First-principles data

With r2SCAN meta-GGA, we obtain for Li₂BaPb (Fm3̄m) a conventional cell volume (16 atoms) of 424.2 Å³ and a volume per atom of 26.51 Å³. Calculations on TiTa₃Nb₂Ru₆ (P4mm) with BEEF-vdW yield a conventional cell volume (Z = 1) of 190.8 Å³ and a volume per atom of 15.90 Å³. With HSE06+D3, we obtain for Lu₂Te₃ (lutetium(III) telluride) (R3̄m) a conventional cell volume (hexagonal axes) of 464.5 Å³ and a number of atoms in the cell of 15. Calculations on LaMoO₄ (C2/c) with HSE06 hybrid DFT yield a conventional cell volume (Z = 4) of 327.8 Å³.